First-principles data

Calculations on quaternary Heusler TiFeCoAl with GGA-PBEsol yield a unit cell volume of 188.7 Å³ and a number of formula units Z of 4.